{"compound": "BiSbSeTe₂", "space_group": "R3m, rhombohedral", "method": "r2SCAN+rVV10", "unit-cell volume (hexagonal axes) [Å³]": 481.2, "number of atoms in the cell": 15}
{"compound": "LaAu₂ZnGa", "space_group": "I4̄m2, tetragonal", "method": "PET-OMat-S (machine-learned potential)", "remark": "doubtful: it relaxed to a cell whose proportions differ from the given one's by over 8%", "cell volume (Z = 2) [Å³]": 215.4, "volume per atom [Å³]": 21.54}
{"compound": "Ag₄TiTe₄", "space_group": "I4̄2m, tetragonal", "method": "HSE", "cell volume (18 atoms) [Å³]": 538.3}
{"compound": "RbTi₂N₃", "space_group": "P3̄m1, trigonal", "method": "r²SCAN", "volume of the unit cell [Å³]": 73.80, "number of formula units Z": 1}
{"compound": "Sr₂YSnN₃", "space_group": "P2₁/m, monoclinic", "method": "r²SCAN", "cell volume V [Å³]": 267.4, "number of formula units Z": 2}
{"compound": "Li₂BaSnS₄", "space_group": "I4̄2m, tetragonal", "method": "r2SCAN+rVV10", "unit cell volume [Å³]": 377.1, "number of formula units Z": 2}
{"compound": "ordered YMg₁.₅Cd₂.₅", "space_group": "Amm2, orthorhombic", "method": "r²SCAN", "unit cell volume [Å³]": 484.6, "number of atoms in the cell": 20}
{"compound": "Na₅PO₄Te", "space_group": "P4/nmm, tetragonal", "method": "HSEsol+SOC", "cell volume (Z = 2) [Å³]": 409.2}
{"compound": "Cd₅HgTe₆", "space_group": "C2, monoclinic", "method": "r²SCAN", "cell volume V [Å³]": 846.9, "number of atoms in the cell": 24, "volume per atom [Å³]": 35.29}
{"compound": "Ru₃HgB", "space_group": "Pm3̄m, cubic", "method": "SevenNet-0 (machine-learned potential)", "cell volume (5 atoms) [Å³]": 71.83}
{"compound": "beta-K₂CrO₄", "method": "vdW-DF2", "cell volume (28 atoms) [Å³]": 488.9, "volume per atom [Å³]": 17.46}
{"compound": "Ru3IrGeSi3", "space_group": "R3", "method": "GGA-PBEsol", "cell volume (hexagonal axes) [Å³]": 319.7, "number of formula units Z": 3}
{"compound": "GaGeAs", "space_group": "Imm2", "method": "r2SCAN+rVV10", "unit cell volume (12 atoms) [Å³]": 271.8}
{"compound": "Cs₃Cl₂Br", "space_group": "P3̄m1, trigonal", "method": "HSE", "unit-cell volume [Å³]": 273.2, "number of formula units Z": 1, "volume per atom [Å³]": 45.53}
{"compound": "LaRhP", "space_group": "P6₃/mmc, hexagonal", "method": "GGA-PBEsol", "volume of the unit cell [Å³]": 119.8, "number of atoms in the cell": 6}
{"compound": "rhombohedral KNbO3", "space_group": "R3m", "method": "GGA-PBE", "unit cell volume (hexagonal axes) [Å³]": 201.1, "number of atoms in the cell": 15, "volume per atom [Å³]": 13.40}
{"compound": "MgMo₅Se₈", "space_group": "F4̄3m, cubic", "method": "GGA-PBEsol", "cell volume V (Z = 4) [Å³]": 1180}
{"compound": "Na₃Zr₂Sn₂N₅", "space_group": "P3m1, trigonal", "method": "r²SCAN", "volume of the unit cell (Z = 1) [Å³]": 182.3}
{"compound": "CsCl-type MgRh", "space_group": "Pm-3m", "method": "r²SCAN", "cell volume (2 atoms) [Å³]": 29.46}
{"compound": "IrSn", "space_group": "Cmcm, orthorhombic", "method": "r²SCAN", "cell volume [Å³]": 155.3, "number of atoms in the cell": 8, "volume per atom [Å³]": 19.41}
{"compound": "AgCu₅Sb₂", "space_group": "Amm2, orthorhombic", "method": "SevenNet-l3i5 (machine-learned potential)", "conventional cell volume (16 atoms) [Å³]": 257.5}
{"compound": "ZnCdSSe", "space_group": "I2₁2₁2₁, orthorhombic", "method": "GGA-PBE", "cell volume V [Å³]": 394.1, "number of formula units Z": 4}
{"compound": "B₂NP", "space_group": "Cm, monoclinic", "method": "DFT-LDA", "volume of the unit cell [Å³]": 75.36, "number of formula units Z": 2}
{"compound": "BiMo₂O₇", "space_group": "P1̄, triclinic", "method": "r2SCAN+rVV10", "volume of the conventional unit cell [Å³]": 520.8, "number of atoms in the cell": 40}
{"compound": "Sn7S5SeTe", "space_group": "R3m", "method": "HSE", "unit cell volume (hexagonal axes, Z = 3) [Å³]": 1119}
{"compound": "TeSe₂", "space_group": "C2, monoclinic", "method": "PBEsol+D3(BJ)", "remark": "doubtful: it relaxed to a cell whose proportions differ from the given one's by over 8%", "unit cell volume (Z = 2) [Å³]": 146.5}
{"compound": "NiSi", "space_group": "C2/m", "method": "HSE", "volume of the conventional unit cell [Å³]": 188.8, "number of formula units Z": 8}
{"compound": "InAl₂P₃", "space_group": "P3m1, trigonal", "method": "RPBE", "unit cell volume [Å³]": 138.7, "number of atoms in the cell": 6}
{"compound": "Ag2GaIO6", "space_group": "R3", "method": "r2SCAN+rVV10", "unit-cell volume (hexagonal axes) [Å³]": 384.3, "number of atoms in the cell": 30, "volume per atom [Å³]": 12.81}
{"compound": "Sr₂CoReO₆", "space_group": "P2₁/c, monoclinic", "method": "GGA-PBEsol", "remark": "not the ground state", "unit cell volume (20 atoms) [Å³]": 238.8}
{"compound": "HoNiO3", "space_group": "Pnma", "method": "r²SCAN", "cell volume [Å³]": 207.2, "number of atoms in the cell": 20, "volume per atom [Å³]": 10.36}
{"compound": "B3N2P", "space_group": "I-4m2", "method": "rSCAN", "unit-cell volume [Å³]": 91.44, "number of atoms in the cell": 12, "volume per atom [Å³]": 7.620}